Simulation summary

r2SCAN+rVV10 run on monoclinic Cs2Li3I5 (C2/m) finished: Cs RMS displacement per axis at 298 K = 0.184 angstrom, Li RMS displacement per axis at 298 K = 0.225 angstrom, I RMS displacement per axis at 298 K = 0.184 angstrom
DFT (r2SCAN) run on orthorhombic HfZrGa (Fmmm) finished: Hf RMS displacement per axis at 298 K = 0.072 angstrom, Zr RMS displacement per axis at 298 K = 0.074 angstrom, Ga RMS displacement per axis at 298 K = 0.074 angstrom
DFT (r2SCAN) run on C40 HfSn2 finished: Hf RMS displacement per axis at 298 K = 0.074 angstrom, Sn RMS displacement per axis at 298 K = 0.080 angstrom
DFT (r2SCAN) run on rhombohedral Li7SbO6 (R3) finished: Li RMS displacement per axis at 298 K = 0.106 angstrom, Sb RMS displacement per axis at 298 K = 0.058 angstrom, O RMS displacement per axis at 298 K = 0.080 angstrom
r2SCAN+U run on tetragonal BiCrWO6 (P4_2nm) finished: Bi RMS displacement per axis at 298 K = 0.080 angstrom, Cr RMS displacement per axis at 298 K = 0.062 angstrom, W RMS displacement per axis at 298 K = 0.057 angstrom, O RMS displacement per axis at 298 K = 0.088 angstrom
DFT (r2SCAN) run on tetragonal CsNa3Li12Ge4O16 (I4/m) finished: Cs RMS displacement per axis at 298 K = 0.100 angstrom, Na RMS displacement per axis at 298 K = 0.154 angstrom, Li RMS displacement per axis at 298 K = 0.113 angstrom, Ge RMS displacement per axis at 298 K = 0.074 angstrom, O RMS displacement per axis at 298 K = 0.100 angstrom
r2SCAN+U run on cubic perovskite thallium manganese fluoride finished: Tl RMS displacement per axis at 298 K = 0.146 angstrom, Mn RMS displacement per axis at 298 K = 0.087 angstrom, F RMS displacement per axis at 298 K = 0.146 angstrom
r2SCAN+U run on gamma-cobalt metavanadate (P-1) finished: Co RMS displacement per axis at 298 K = 0.076 angstrom, V RMS displacement per axis at 298 K = 0.068 angstrom, O RMS displacement per axis at 298 K = 0.087 angstrom